First-principles data

[DFT (r2SCAN)] VCo2Ni8 (space group C2/m): V local moment = -0.50 Bohr magnetons, Co local moment = 2.01 Bohr magnetons
[DFT (r2SCAN)] Ba4AlSn3 (space group Pmm2): Al local moment = 0.10 Bohr magnetons